First-principles data

Ag2CaCs2MgS4 (space group #21); PBEsol; unit cell volume (Z = 2) 563.5 Å³